First-principles data

triclinic BaAgHgF$_{6}$ [P1] was studied in r²SCAN, where its net moment equals 0.11 μB per atom.

hexagonal Ti$_{3}$InC$_{2}$ [P6$_{3}$/mmc] was studied in r²SCAN, where its energy of formation equals -0.89 eV per atom.

triclinic vanadium disulfate [P1] was studied in r²SCAN+U shifted to the HSE06 gap, where its refractive index at 589 nm (at 42° from a) equals 2.00, its refractive index at 589 nm (at 38° from b) equals 2.06 and its refractive index at 589 nm (at 13° from c) equals 2.17.

Within r²SCAN, rhombohedral K$_{2}$PtTe$_{3}$O$_{12}$ [R$\bar{3}$m] is found to have an electron density of states mass of 0.57 m_e, an effective density of conduction states at 300 K of 1.1e+19 per cm³, a distance to the next conduction band of 1.16 eV, a hole mass of 3.0 m_e, a hole density of states mass of 6.4 m_e and an effective density of valence states at 300 K of 4e+20 per cm³.

cubic CuTi$_{4}$S$_{8}$ [F$\bar{4}$3m] was studied in r²SCAN, where its superconducting temperature at other mu star (0.10) equals 2.6 K and its superconducting temperature at other mu star (0.16) equals 0.75 K.

Within r²SCAN+D4, orthorhombic gadolinium ferrite is found to have an isotropic shear modulus of 85.8 GPa, an isotropic Young's modulus of 224 GPa, an isotropic Poisson's ratio of 0.306, an elastic constant C11 of 293 GPa, an elastic constant C12 of 147 GPa and an elastic constant C13 of 148 GPa.

monoclinic Cs$_{3}$Y$_{2}$PaSe$_{6}$ [C2/m] was studied in r²SCAN+rVV10, where its states at Fermi level with spin-orbit coupling equals 0.56 per eV per atom.

monoclinic Mn$_{6}$O$_{11}$F [Cm] was studied in r²SCAN+U, where its electron mass (along b) equals 0.38 m_e, its electron mass (at 16° from c) equals 0.93 m_e and its electron mass (at 16° from the normal to the bc plane) equals 3.4 m_e.

UPS [I4/mmm] was studied in r²SCAN (remark: doubtful: it includes the strain energy of another functional's geometry), where its energy of formation equals -1.38 eV per atom.

tetragonal IrPd$_{3}$Zn$_{4}$ [P4/mmm] was studied in r²SCAN, where its energy of formation equals -0.51 eV per atom.

Within r²SCAN, hexagonal Nb$_{5}$Al$_{3}$B [P6$_{3}$/mcm] is found to have an elastic constant (C11) of 331 GPa, an elastic constant (C12) of 87.7 GPa, an elastic constant (C13) of 102 GPa, an elastic constant (C33) of 295 GPa and an elastic constant (C44) of 121 GPa.

Within r²SCAN, tetragonal ZrMnCuSi$_{2}$ [I$\bar{4}$m2] is found to have a largest spin moment within a sphere of 2.76 μB.

Within r²SCAN, cubic ScRu$_{2}$Ga [Fm$\bar{3}$m] is found to have a nearest neighbours (Ru–Ga) of 2.68 Å and a nearest neighbours (Sc–Ru) of 2.68 Å.

Within r²SCAN, tetragonal La$_{5}$SnSi$_{2}$ [I4/mcm] (remark: metallic, and in good metals electrons carry most of the heat) is found to have a bulk over shear modulus of 2.06, a longitudinal sound speed of 3.70 km/s, a transverse sound speed of 2.01 km/s, a mean sound speed of 2.24 km/s, a Debye temperature of 214 K and a minimum lattice thermal conductivity of 0.44 W/(m K).

rhombohedral Cd$_{4}$HgSe$_{2}$Te$_{3}$ [R3m] was studied in PBEsol, where its volume equals 31.8 Å³ per atom.

Within r²SCAN+rVV10, monoclinic C$_{2}$H$_{6}$CsF$_{2}$Ga [C2/c] is found to have a field gradient Vzz (Cs) of 9.33 ×10²¹ V/m², a field gradient's asymmetry (Cs) of 0.42, a quadrupole coupling size (Cs) of 0.774 MHz, a highest NQR line (Cs) of 0.163 MHz, a field gradient Vzz (Ga) of -20.0 ×10²¹ V/m² and a field gradient's asymmetry (Ga) of 0.49.